Computed values

According to r²SCAN, Ta₁₀Ge₆B (space group P3̄1m) has a bulk modulus K of 217 GPa.
According to r2SCAN with HSE06 band edges, Ge on As's site in Na8GeAs4 (space group Fd-3m) (remark: further charges may be stable) has a number of unpaired electrons in the 0 charge state of 1.
According to r2SCAN + spin-orbit coupling, AgNi₆S₈ (space group R3̄) has a spin magnetization of 0.12 T.
According to r2SCAN+U, CaV(BO₃)₂ (space group P1̄) has a magnetisation μ_0M of 0.11 T.